Calculated properties

crystal & symmetry & functional & result \\
\hline
NbNi2Al5 & I4/mmm & r2SCAN & volume of the unit cell (Z = 2) 220.7 Å³ \\
Mg4STe3 & Cm & PBEsol & unit cell volume 484.4 Å³; number of formula units Z 2; volume per atom 30.27 Å³ \\
TeSe3O8 & C2 & PBEsol & cell volume (Z = 2) 340.0 Å³ \\
Pt (platinum) & - & LDA & unit cell volume 58.85 Å³; number of atoms in the cell 4 \\
ZrCoH3 (zirconium cobalt hydride) & Cmcm & MACE-MPA-0 (machine-learned potential) & cell volume V (Z = 4) 157.0 Å³ \\
As3PS6 & Pm & r2SCAN+D3(BJ) & volume of the conventional unit cell 219.3 Å³; number of formula units Z 1 \\
ZrSe2 (zirconium diselenide) & P4_2/nmc & PBEsol & unit cell volume (Z = 2) 139.4 Å³ \\
CdI2-type magnesium iodide & - & PBE+D3(BJ) & unit cell volume (Z = 1) 100.5 Å³; volume per atom 33.51 Å³ \\